{"formula": "barium tin niobium oxide (Ba6SnNb4O18)", "sg": "R-3m", "xc": "DFT (r2SCAN)", "unit cell volume (hexagonal axes, Z = 3) [Å³]": 1248}